In4AlSb3P2 [Cm], +1% biaxial strain in the (001) plane, other dimensions held | DFT (PBEsol) | lowest optical phonon at the zone centre (negative if imaginary) 38.57 cm⁻¹
CaCu4P3 [P4/mmm, #123] | DFT (r2SCAN) | interband ε2 (3 eV) 15 | interband ε2 (5 eV) 8.6